formula; symmetry; method; result
RbGaBiH; P3m1; optB88-vdW; "elastic constant C44 14.53 GPa; Poisson's ratio (Hill average) 0.249; longitudinal speed of sound in a polycrystal 2.800 km/s; transverse speed of sound in a polycrystal 1.619 km/s; elastic Debye temperature 175.5 K"
orthorhombic intermetallic CoPt₂Cu; Pmmm, orthorhombic; SevenNet-0 (machine-learned potential); energy of formation -0.11 eV/atom